1. BeCo3W2 in #63: r2SCAN total spin moment 5.61 μB/formula unit
2. Al4Cu5Ni in #156: HSE06 (remark: another spin order may be lower) total spin moment 1.14 μB/formula unit
3. PbSb3OSe4F in C2/m: HSE06+D3 total spin moment 0.00 μB/formula unit
4. Mn3HgSe3Te in #156: TASK (remark: not the ground state) total spin moment 15.00 μB/formula unit
5. La2NbO4 in I4/m: r2SCAN+rVV10 total spin moment 0.00 μB/formula unit
6. CaFeOSe in Cmc21: r2SCAN total spin moment 0.00 μB/formula unit
7. Zn4RbAs3 in #166: r2SCAN+rVV10 total spin moment 0.00 μB/formula unit
8. FeNiB in Fmmm: PBEsol total spin moment 1.66 μB/formula unit
9. Bi3SbTe6 in #11: r2SCAN+rVV10 total spin moment 0.00 μB/formula unit
10. Tl5Ag3(P2S6)2 in C2/c: r2SCAN+rVV10 total spin moment 0.00 μB/formula unit
11. LiTl2MnCl5 in Cmc21: r2SCAN+U+rVV10 total spin moment 0.00 μB/formula unit
12. Hf11C8Cl6 in P3m1: r2SCAN total spin moment 0.00 μB/formula unit
13. GdBaB3C3 in #64: r2SCAN total spin moment 0.00 μB/formula unit
14. Cr2SrAs2 in #139: PBE total spin moment 0.00 μB/formula unit
15. AuCoRu6 in #200: PBEsol (remark: doubtful; another spin order may be lower) total spin moment 1.29 μB/formula unit
16. NiMo in #123: r2SCAN total spin moment 0.30 μB/formula unit
17. Mg5Ag4Li6Si5S20 in #7: r2SCANh total spin moment 0.00 μB/formula unit
18. PdBaAs2O7 in #12: r2SCAN+rVV10 total spin moment 0.00 μB/formula unit
19. BeCO3·H2O in #1: r2SCAN+rVV10 total spin moment 0.00 μB/formula unit
20. Ba2BO6N in #31: r2SCAN total spin moment 0.00 μB/formula unit
21. GaPbF7 in #74: r2SCAN total spin moment 0.00 μB/formula unit
22. CaB2S4 in #82: r2SCAN+rVV10 total spin moment 0.00 μB/formula unit
23. Ruddlesden–Popper V2Sr3O7: LAK (remark: other calculations of this phase find no net moment) total spin moment 2.00 μB/formula unit
24. ScSm7Cs8Ge8Se32 in #1: HSEsol (remark: 4f moments left out) total spin moment 0.00 μB/formula unit
25. tetragonal Mn2B in I4/mcm: optB86b-vdW (remark: in its own antiferromagnetic order) total spin moment 0.00 μB/formula unit
26. Ga6Se in Pmna: r2SCAN total spin moment 0.00 μB/formula unit
27. Al11ZnAgCa3Te20 in #1: r2SCAN total spin moment 0.00 μB/formula unit
28. CaNa3Si8 in #164: r2SCAN total spin moment 0.00 μB/formula unit
29. NiSr6Na2 in #225: r2SCAN+rVV10 total spin moment 0.00 μB/formula unit
30. Al2Ni in #225: r2SCAN total spin moment 0.00 μB/formula unit
31. Ac4AsS3 in R-3m: r2SCAN total spin moment 0.00 μB/formula unit
32. InTeF7 in #1: r2SCAN+rVV10 total spin moment 0.00 μB/formula unit